DFT-PBEsol run on CaBi2S4 (Cmcm) finished: θD from the mean sound velocity = 241.4 K
SevenNet-l3i5 (machine-learned potential) run on Ta2Mo4CrWN4 (I4mm) finished: θD from the mean sound velocity = 387.0 K
PET-OMat-S (machine-learned potential) run on In2AlAs2Sb (Cm) finished: θD from the mean sound velocity = 244.9 K
DFT-HSE06 run on titanium tungsten carbide TiW2C2 (Immm) finished: θD from the mean sound velocity = 522.6 K
PET-OMat-S (machine-learned potential) run on ordered Ga0.5Al0.5P0.25As0.75 (Pmm2) finished: θD from the mean sound velocity = 369.9 K
DFT-r2SCAN run on Pt2Cl5F3 (Cm) finished: θD from the mean sound velocity = 231.9 K
PET-MAD-S 1.6 (machine-learned potential) run on ordered LuAl0.5Ga0.5C (Pm) finished: θD from the mean sound velocity = 433.2 K
DFT-r2SCAN run on rubidium thallium tin chloride RbTlSn2Cl6 (R3) (remark: doubtful: it relaxed to a cell whose proportions differ from the given one's by over 8%) finished: θD from the mean sound velocity = 75.72 K
DFT-PBEsol run on ordered ScSe0.2S0.8 (Immm) finished: θD from the mean sound velocity = 470.4 K
DFT-PBEsol run on ordered In0.6Ga0.2Al0.2As (Cm) finished: θD from the mean sound velocity = 274.2 K
SevenNet-l3i5 (machine-learned potential) run on HfZrGe2 (Pmc21), 2 + 2 superlattice finished: θD from the mean sound velocity = 274.4 K
DFT-r2SCAN run on strontium lead chromium oxide SrPbCr2O8 (I-4m2) finished: θD from the mean sound velocity = 260.7 K
DFT-PBEsol run on zinc aluminum titanium oxide ZnAl2TiO6 (R3) finished: θD from the mean sound velocity = 727.0 K
DFT-r2SCAN run on calcium indium iron fluoride CaInFeF6 (P312) finished: θD from the mean sound velocity = 208.2 K
DFT-PBEsol run on ordered BaMg0.25Zn0.75Ge (Imm2) finished: θD from the mean sound velocity = 251.2 K
DFT-PBEsol run on ordered Hg0.25Mg0.75Se0.75Te0.25 (P3m1) finished: θD from the mean sound velocity = 185.5 K
DFT-PBEsol run on K4H2ClBr (P2/m) finished: θD from the mean sound velocity = 224.9 K
DFT-r2SCAN run on strontium lead sulfide Sr3PbS4 (P4/mmm) finished: θD from the mean sound velocity = 296.7 K
DFT-PBEsol run on barium calcium telluride Ba2CaTe3 (P-3m1) finished: θD from the mean sound velocity = 191.9 K
SevenNet-l3i5 (machine-learned potential) run on Al2Ga2Se3STe2 (Cm), 1 + 1 superlattice finished: θD from the mean sound velocity = 184.4 K
DFT-PBEsol run on Fr3HF2 (P-3m1) finished: θD from the mean sound velocity = 125.8 K
PET-MAD-S 1.6+D3(BJ) (machine-learned potential) run on Cd2SeTe (P-4m2) finished: θD from the mean sound velocity = 163.4 K
DFT-PBEsol run on CdSiPBi (I212121) finished: θD from the mean sound velocity = 214.3 K
DFT-r2SCAN run on cesium cobalt sulfide CsCoS2 (R3m), with the lattice vectors of CsIrS2 finished: θD from the mean sound velocity = 314.6 K